Q: What does r2SCAN+U+rVV10 give for MnTiI4 (#166)?
A: The cell volume (hexagonal axes) is 617.0 Å³ and the number of atoms in the cell is 18.

Q: What does DFT (PBE) give for MoSn2 (#180)?
A: The cell volume (9 atoms) is 179.2 Å³.

Q: What does DFT (r2SCAN) give for Pd3Te (#225)?
A: The cell volume (16 atoms) is 269.1 Å³.

Task: estimate the HISS result for CdVO3 (Cmcm).
Answer: cell volume 318.2 Å³ and number of atoms in the cell 20

Q: What does CHGNet 0.3.0 (machine-learned potential) give for silver indium molybdate (#82)?
A: The cell volume (24 atoms) is 313.3 Å³.

Q: What does PET-OMat-S (machine-learned potential) give for TiTa4NbGe3 (#146)?
A: The cell volume (hexagonal axes) is 492.1 Å³, the number of atoms in the cell is 27 and the volume per atom is 18.23 Å³.

Q: What does DFT (PBEsol) give for indium phosphate (#152)?
A: The cell volume (Z = 3) is 253.2 Å³.

Q: What does AM05 give for CaHfSb2 (R3m)?
A: The cell volume (hexagonal axes, 12 atoms) is 329.8 Å³ and the volume per atom is 27.49 Å³.

Q: What does WC give for LuTaO4 (P-4m2)?
A: The cell volume is 66.28 Å³ and the number of atoms in the cell is 6.

Task: estimate the r2SCAN+rVV10 result for TaReTe2 (P-6).
Answer: cell volume (Z = 3) 327.5 Å³ and volume per atom 27.29 Å³

Q: What does r2SCAN+U give for NaCuO2 (Cmcm)?
A: The cell volume (16 atoms) is 205.9 Å³.

Q: What does r2SCAN+rVV10 give for Y4AuTe3 (#65)?
A: The cell volume is 455.4 Å³ and the number of atoms in the cell is 16.